Simulation summary

Within optB88-vdW, HfNbSe3Te (P3m1) is found to have a volume of the unit cell of 154.1 Å³ and a number of formula units Z of 1.

Within PBEsol, BC8 tin is found to have a unit cell volume of 498.7 Å³ and a number of atoms in the cell of 16.

Ga2HgNi3 (P4/mmm) was studied in PBEsol, where its unit cell volume equals 77.48 Å³, its number of atoms in the cell equals 6 and its volume per atom equals 12.91 Å³.

Within MACE-MPA-0 (machine-learned potential), full-Heusler Co2FeSi is found to have a unit-cell volume (Z = 4) of 177.0 Å³ and a volume per atom of 11.07 Å³.